Simulation summary

Fe2Mo3O8 [P63mc] / PBE+U / cell volume V (26 atoms): 325.5 Å³ / volume per atom: 12.52 Å³
CsRbTl2Cl4 [P2/m] / r²SCAN+rVV10 / volume of the conventional unit cell (8 atoms): 281.2 Å³ / volume per atom: 35.15 Å³
In₂GaP₃ [C2/m, #12] / r2SCAN / unit cell volume: 233.4 Å³ / number of atoms in the cell: 12
Sr₇Ag₈Cd(AsO₄)₈ [Cm, #8] / HSE06 / unit cell volume: 1691 Å³ / number of atoms in the cell: 112
Sn2HfZrO6 [R3m] / AM05 / unit cell volume (hexagonal axes): 429.9 Å³ / number of formula units Z: 3
Sr₂Pd₂Pt₂P₃ [I4̄m2, #119] / r2SCAN / volume of the conventional unit cell: 340.6 Å³ / number of formula units Z: 2
NbOsP [F4̄3m, #216] / PET-OMat-S (machine-learned potential) / volume of the conventional unit cell: 207.1 Å³ / number of formula units Z: 4 / volume per atom: 17.26 Å³
BiSF [Pnma, #62] / BEEF-vdW / conventional cell volume (12 atoms): 246.6 Å³
In₃Ga₃NP₄As [P1, #1] / PET-OMAD-S+D3(BJ) (machine-learned potential) / unit cell volume (Z = 1): 247.5 Å³ / volume per atom: 20.63 Å³
HfNb₅ [Cmmm, #65] / PET-OMat-S (machine-learned potential) / unit cell volume (Z = 2): 226.8 Å³
LiIrSiO₄ [P4₁22, #91] / r2SCAN / cell volume: 276.6 Å³ / number of formula units Z: 4
YbPdIn₄ [Cmcm, #63] / r2SCAN / volume of the unit cell: 556.6 Å³ / number of formula units Z: 4 / volume per atom: 23.19 Å³
Li₂LaCd [Fm3̄m, #225] / MACE-MPA-0 (machine-learned potential) / unit cell volume (16 atoms): 375.7 Å³ / volume per atom: 23.48 Å³
CsI [P6̄m2, #187] / PBE / cell volume (Z = 10): 5185 Å³
Mg₂TaCu [I4/mmm, #139] / EAM (force field) / unit cell volume (Z = 4): 296.0 Å³
FePt₃ [P4/mmm, #123] / MEAM (force field) / unit cell volume (4 atoms): 56.80 Å³ / volume per atom: 14.20 Å³